Computed values

With r2SCAN with HSE06 band edges, we obtain for interstitial H in MgTi2O2(PO4)2 [P21/c] (in the growth that favours it most) (remark: further charges may be stable) a charge-state +1 formation energy (EF at the VB maximum) of -2.92 eV and a charge-state -1 formation energy (EF at the VB maximum) of 6.71 eV. Calculations on a V(Te) center in tetragonal ordered MgTe₀.₅Se₀.₅ [I-42d] (under the most favorable growth conditions for the defect) with r2SCAN+rVV10 with HSE06 band edges (remark: further charges may be stable) yield a charge-state +2 formation energy (EF at the VB maximum) of -1.50 eV, a charge-state +1 formation energy (EF at the VB maximum) of 0.27 eV, a charge-state 0 formation energy (EF at the VB maximum) of 1.92 eV, a charge-state -1 formation energy (EF at the VB maximum) of 4.98 eV and a charge-state -2 formation energy (EF at the VB maximum) of 8.61 eV. Calculations on an Asᵢ center in beta-Ga₂O₃ [C2/m] (under the most favorable growth conditions for the defect) with r2SCAN with HSE06 band edges (remark: further charges may be stable) yield a charge-state +5 formation energy (EF at the VB maximum) of -6.41 eV and a charge-state +1 formation energy (EF at the VB maximum) of 2.87 eV. Calculations on a Co(Mg) center in tetragonal SrMg₃SiN₄ [I4₁/a] (Wyckoff site 16f, x = 0.02, y = 0.41, z = 0.56, optimal growth conditions for forming this defect) with r2SCAN with HSE06 band edges yield a charge-state -3 formation energy (EF at the VB maximum) of 11.80 eV. With r2SCAN with HSE06 band edges, we obtain for a Cdᵢ center in orthorhombic CdBeS₂ [Pna2₁] (under the most favorable growth conditions for the defect) a charge-state +2 formation energy (EF at the VB maximum) of -0.74 eV, a charge-state +1 formation energy (EF at the VB maximum) of 1.74 eV, a charge-state 0 formation energy (EF at the VB maximum) of 4.44 eV, a charge-state -1 formation energy (EF at the VB maximum) of 7.53 eV and a charge-state -2 formation energy (EF at the VB maximum) of 10.89 eV. Calculations on Mg vacancy in Mg2SnSiAs4 [I-4] (site 2c at 0 0.5 0.25, in the growth that favours it most) with r2SCAN+rVV10 with HSE06 band edges (remark: further charges may be stable) yield a charge-state +2 formation energy (EF at the VB maximum) of 1.47 eV, a charge-state +1 formation energy (EF at the VB maximum) of 2.09 eV, a charge-state 0 formation energy (EF at the VB maximum) of 2.65 eV, a charge-state -1 formation energy (EF at the VB maximum) of 2.91 eV and a charge-state -2 formation energy (EF at the VB maximum) of 3.53 eV. With r2SCAN with HSE06 band edges, we obtain for a V(N) center in monoclinic ordered Sc₀.₂₅Ga₀.₇₅N [Cm] (2a (0.06, 0, 0.71), allowed μi giving the lowest defect ΔHf) (remark: further charges may be stable) a charge-state +3 formation energy (EF at the VB maximum) of -2.13 eV, a charge-state +2 formation energy (EF at the VB maximum) of -1.50 eV, a charge-state +1 formation energy (EF at the VB maximum) of -0.59 eV, a charge-state 0 formation energy (EF at the VB maximum) of 2.12 eV, a charge-state -1 formation energy (EF at the VB maximum) of 5.26 eV and a charge-state -2 formation energy (EF at the VB maximum) of 8.88 eV. With r2SCAN+rVV10 with HSE06 band edges, we obtain for S vacancy in Se2S [C2] (in the growth that favours it most) (remark: From another starting structure this defect rearranged the whole cell, so a lower form exists, its energies are upper limits, and its levels may be wrong) a charge-state +2 formation energy (EF at the VB maximum) of 1.17 eV, a charge-state +1 formation energy (EF at the VB maximum) of 0.96 eV, a charge-state 0 formation energy (EF at the VB maximum) of 1.15 eV, a charge-state -1 formation energy (EF at the VB maximum) of 2.03 eV and a charge-state -2 formation energy (EF at the VB maximum) of 3.46 eV. Calculations on a N(O) center in monoclinic Pb₂NbO₂(SeO₃)₂Cl [P2₁] (2a (0.44, 0.22, 0.37), allowed μi giving the lowest defect ΔHf) with r2SCAN with HSE06 band edges (remark: further charges may be stable) yield a charge-state +3 formation energy (EF at the VB maximum) of 0.13 eV, a charge-state +2 formation energy (EF at the VB maximum) of 1.62 eV, a charge-state +1 formation energy (EF at the VB maximum) of 3.37 eV, a charge-state 0 formation energy (EF at the VB maximum) of 4.21 eV and a charge-state -1 formation energy (EF at the VB maximum) of 5.62 eV. Calculations on a V(P) center in filled skutterudite CeFe₄P₁₂ (under the most favorable growth conditions for the defect) with r2SCAN with HSE06 band edges yield a charge-state +3 formation energy (EF at the VB maximum) of 3.00 eV, a charge-state +2 formation energy (EF at the VB maximum) of 2.34 eV and a charge-state +1 formation energy (EF at the VB maximum) of 2.75 eV. Calculations on a Hᵢ center in hexagonal Ge₃Sb₂O₉ [P6₃/m] (under the most favorable growth conditions for the defect) with r2SCAN+rVV10 with HSE06 band edges yield a charge-state +1 formation energy (EF at the VB maximum) of -1.29 eV and a charge-state -1 formation energy (EF at the VB maximum) of 4.14 eV. With r2SCAN with HSE06 band edges, we obtain for a Cr(Cu) center in rhombohedral CuGeAsS [R3m] (under the most favorable growth conditions for the defect) (remark: further charges may be stable) a charge-state +1 formation energy (EF at the VB maximum) of 1.07 eV. Calculations on a Cr(Mg) center in cubic ordered Mg₀.₇₅Hg₀.₂₅Se [P-43m] (under the most favorable growth conditions for the defect) with r2SCAN+rVV10 with HSE06 band edges yield a charge-state +3 formation energy (EF at the VB maximum) of 0.23 eV, a charge-state +2 formation energy (EF at the VB maximum) of -0.21 eV, a charge-state +1 formation energy (EF at the VB maximum) of 0.17 eV, a charge-state 0 formation energy (EF at the VB maximum) of 1.30 eV and a charge-state -1 formation energy (EF at the VB maximum) of 3.72 eV. Calculations on a V(Rh) center in monoclinic RhSnS [P2₁/c] (under the most favorable growth conditions for the defect) with r2SCAN with HSE06 band edges (remark: further charges may be stable) yield a charge-state +1 formation energy (EF at the VB maximum) of 2.20 eV and a charge-state 0 formation energy (EF at the VB maximum) of 2.46 eV. With r2SCAN+rVV10 with HSE06 band edges, we obtain for Te vacancy in GaGeTe [R-3m] (in the growth that favours it most) a charge-state +2 formation energy (EF at the VB maximum) of 2.73 eV, a charge-state 0 formation energy (EF at the VB maximum) of 1.89 eV, a charge-state -1 formation energy (EF at the VB maximum) of 2.36 eV, a charge-state -2 formation energy (EF at the VB maximum) of 2.89 eV and a charge-state -3 formation energy (EF at the VB maximum) of 4.25 eV. With r2SCAN with HSE06 band edges, we obtain for an O(S) center in tetragonal Zn₂OS [I-42d] (under the most favorable growth conditions for the defect) a charge-state 0 formation energy (EF at the VB maximum) of 0.20 eV. Calculations on a Hf(Y) center in cubic KY₃F₁₀ [Fm-3m] (under the most favorable growth conditions for the defect) with r2SCAN with HSE06 band edges yield a charge-state +1 formation energy (EF at the VB maximum) of -6.79 eV and a charge-state -1 formation energy (EF at the VB maximum) of 9.02 eV. Calculations on a Nd(Ca) center in tetragonal Sr₂CaBN₃ [P4/mmm] (under the most favorable growth conditions for the defect) with r2SCAN with HSE06 band edges yield a charge-state +1 formation energy (EF at the VB maximum) of -0.93 eV and a charge-state 0 formation energy (EF at the VB maximum) of 0.77 eV. With r2SCAN with HSE06 band edges, we obtain for a V(Sr) center in tetragonal Sr₂CuGaO₃S [P4/nmm] (Wyckoff position 2c at (0.25, 0.25, 0.41), growth conditions giving the defect its lowest formation energy) (remark: further charges may be stable) a charge-state -2 formation energy (EF at the VB maximum) of 3.53 eV. Calculations on Ga vacancy in zinc-blende GaAs [F-43m] (in the growth that favours it most) with r2SCAN with HSE06 band edges yield a charge-state -1 formation energy (EF at the VB maximum) of 3.23 eV, a charge-state -2 formation energy (EF at the VB maximum) of 3.75 eV and a charge-state -3 formation energy (EF at the VB maximum) of 4.44 eV. With r2SCAN+rVV10 with HSE06 band edges, we obtain for a Mg(Sb) center in monoclinic Sb₂Te₃ [C2/m] (most favourable growth environment for this defect, position 4i, (x, y, z) = (0.24, 0, 0.68)) a charge-state +1 formation energy (EF at the VB maximum) of 0.33 eV and a charge-state -1 formation energy (EF at the VB maximum) of 0.65 eV. Calculations on Sc vacancy in Bi3ScO6 [R-3] (site 3a at 0 0 0, in the growth that favours it most) with r2SCAN with HSE06 band edges yield a charge-state -3 formation energy (EF at the VB maximum) of 4.73 eV. With r2SCAN+rVV10 with HSE06 band edges, we obtain for a Li(Zn) center in tetragonal ordered Cd₀.₅Zn₀.₅Se [P-4m2] (under the most favorable growth conditions for the defect) a charge-state +1 formation energy (EF at the VB maximum) of 1.53 eV, a charge-state 0 formation energy (EF at the VB maximum) of 0.97 eV and a charge-state -1 formation energy (EF at the VB maximum) of 1.06 eV. With r2SCAN with HSE06 band edges, we obtain for a V(Si) center in tetragonal CaMg₃SiN₄ [I4₁/a] (under the most favorable growth conditions for the defect) (remark: further charges may be stable) a charge-state +4 formation energy (EF at the VB maximum) of 1.68 eV, a charge-state +3 formation energy (EF at the VB maximum) of 2.32 eV, a charge-state +2 formation energy (EF at the VB maximum) of 3.15 eV, a charge-state +1 formation energy (EF at the VB maximum) of 4.56 eV, a charge-state 0 formation energy (EF at the VB maximum) of 6.78 eV and a charge-state -1 formation energy (EF at the VB maximum) of 8.69 eV.